DFT results

mercury tin selenide HgSnSe [Cmme, no. 67]; OFR2; conventional cell volume (Z = 4): 315.7 Å³; volume per atom: 26.31 Å³
Fe6CuNi intermetallic [P4/mmm, no. 123]; EAM (force field); volume of the unit cell: 94.74 Å³; number of formula units Z: 1